Computed values

crystal, space group, method, result
tetragonal Zn2AcPN4, I-42m, r2SCAN, hole mass (in the ab plane) 0.80 m_e; hole mass (along c) 0.87 m_e
orthorhombic RuPuSi, Pnma, r2SCAN, states at the Fermi level 0.64 per eV per atom
tetragonal ZnAu2AgSr, I-4m2, r2SCAN, interband ε2 (0.5 eV) 35; interband ε2 (0.75 eV) 48; interband ε2 (1 eV) 37; interband ε2 (1.25 eV) 26; interband ε2 (1.5 eV) 21; interband ε2 (2 eV) 8.0
tetragonal CsFr2H3, I4/mmm, DD-r2SCANH, calculated band gap 4.21 eV